PdMnTl2Cl6 [No. 155] / r2SCAN+U / density ρ: 5.26 g cm⁻³ / E_compound − E_competing phases: 19 meV per atom
TaHgF7 [No. 63] / r²SCAN / density ρ: 5.27 g cm⁻³ / E_compound − E_competing phases: 6 meV per atom / cohesive energy per atom: 4.48 eV atom⁻¹
CsGe [C2/c] / r²SCAN / density ρ: 4.17 g cm⁻³ / E_compound − E_competing phases: 10 meV per atom / cohesive energy per atom: 2.59 eV atom⁻¹ [measured: CsGe (cubic, P-43n): density 4.28 g/cm³]
Mo6Cs2O19 [No. 225] / r²SCAN / density ρ: 4.12 g cm⁻³ / E_compound − E_competing phases: 30 meV per atom / cohesive energy per atom: 5.43 eV atom⁻¹
Au3PtAcRa [No. 156] / r²SCAN / density ρ: 12.35 g cm⁻³ / cohesive energy per atom: 4.35 eV atom⁻¹ / electronic density of states at the Fermi level N(E_F): 0.33 per eV per atom
Rh2Si3Te3 [R-3] / r2SCAN+rVV10 / density ρ: 6.54 g cm⁻³ / E_compound − E_competing phases: 41 meV per atom / cohesive energy per atom: 4.62 eV atom⁻¹
vanadium(III) bromide [No. 15] / r2SCAN+U+rVV10 / density ρ: 4.26 g cm⁻³ [measured: VBr3 (BiI3 type, R-3): density 4.2 g/cm³ (298 K, pycnometer)]
cubic K2LiAlF6 [Fm-3m] / r2SCAN+rVV10 / density ρ: 3.21 g cm⁻³ / cohesive energy per atom: 4.79 eV atom⁻¹ [measured: K2LiAlF6 (high-temperature form, P3m1): density 2.996 g/cm³ (single crystal, directly measured density)]
InPbBr3 [No. 161] / r²SCAN / density ρ: 4.83 g cm⁻³ / cohesive energy per atom: 2.76 eV atom⁻¹
Pb2SrO3 [No. 198] / r²SCAN / density ρ: 6.99 g cm⁻³ / E_compound − E_competing phases: 159 meV per atom / cohesive energy per atom: 4.32 eV atom⁻¹
CoMnB [No. 38] / r²SCAN / density ρ: 7.17 g cm⁻³ / cohesive energy per atom: 4.99 eV atom⁻¹ / electronic density of states at the Fermi level N(E_F): 0.374 per eV per atom
Nb3CsTe3 [No. 176] / r2SCAN+rVV10 / density ρ: 6.06 g cm⁻³ / E_compound − E_competing phases: 62 meV per atom / cohesive energy per atom: 4.73 eV atom⁻¹ / electronic density of states at the Fermi level N(E_F): 0.20 per eV per atom
InCd2CuSe4 [No. 121] / r2SCAN+rVV10 / density ρ: 5.69 g cm⁻³ / E_compound − E_competing phases: 8 meV per atom / cohesive energy per atom: 3.15 eV atom⁻¹
Nb3Ba2RbO10 [No. 1] / PBEsol / density ρ: 5.77 g cm⁻³
orthorhombic perovskite barium hafnium sulfide / r2SCAN+rVV10 / density ρ: 5.62 g cm⁻³ / E_compound − E_competing phases: -28 meV per atom / cohesive energy per atom: 5.79 eV atom⁻¹
PtLu [No. 62] / r²SCAN / density ρ: 14.85 g cm⁻³ / cohesive energy per atom: 6.39 eV atom⁻¹ / electronic density of states at the Fermi level N(E_F): 0.52 per eV per atom
RhLaGeO [No. 129] / r²SCAN / density ρ: 7.38 g cm⁻³ / E_compound − E_competing phases: -47 meV per atom / electronic density of states at the Fermi level N(E_F): 0.25 per eV per atom
GeSi2P4 [No. 82] / r²SCAN / density ρ: 3.06 g cm⁻³ / E_compound − E_competing phases: 42 meV per atom / cohesive energy per atom: 3.92 eV atom⁻¹
Ac2La3 [No. 166] / r2SCAN+rVV10 / density ρ: 7.33 g cm⁻³ / cohesive energy per atom: 4.05 eV atom⁻¹
W5C4 [R-3m] / r²SCAN / density ρ: 16.04 g cm⁻³ / E_compound − E_competing phases: 80 meV per atom / cohesive energy per atom: 7.89 eV atom⁻¹ / electronic density of states at the Fermi level N(E_F): 0.24 per eV per atom
Rh6Lu2B [No. 225] / r²SCAN / density ρ: 12.27 g cm⁻³ / E_compound − E_competing phases: -67 meV per atom / cohesive energy per atom: 6.08 eV atom⁻¹ / electronic density of states at the Fermi level N(E_F): 0.60 per eV per atom
K2LaBr5 [Pnma] / r2SCAN+rVV10 / density ρ: 4.02 g cm⁻³ / E_compound − E_competing phases: -37 meV per atom / cohesive energy per atom: 3.86 eV atom⁻¹ [measured: K2LaBr5 (Pnma): density 3.9 g/cm³ (single crystal, Ce-doped)]
AgKBr3 [No. 62] / r²SCAN / density ρ: 4.21 g cm⁻³ / E_compound − E_competing phases: -33 meV per atom / cohesive energy per atom: 2.57 eV atom⁻¹ / electronic density of states at the Fermi level N(E_F): 0.22 per eV per atom
Fe2LiAs2 [No. 4] / r²SCAN / density ρ: 4.83 g cm⁻³ / E_compound − E_competing phases: 106 meV per atom / cohesive energy per atom: 3.56 eV atom⁻¹ / electronic density of states at the Fermi level N(E_F): 0.06 per eV per atom